First-principles data

Crystal & Space group & Method & Result \\
\hline
Mn2Ni5Ge & Pbam & DFT (r2SCAN) & energy above hull 0.0 meV/atom; cohesive energy 4.47 eV/atom; states at Fermi level 0.37 per eV per atom; unenhanced Sommerfeld coefficient 6.96 mJ/(mol K²); density 8.50 g/cm³ \\
RuMgLaSrO6 & Pc & DFT (r2SCAN) & vibrational entropy (50 K) 14 J/(mol K); vibrational entropy (100 K) 52 J/(mol K); vibrational entropy (200 K) 137 J/(mol K); vibrational entropy (298 K) 208 J/(mol K); vibrational entropy (600 K) 361 J/(mol K); vibrational entropy (1000 K) 483 J/(mol K) \\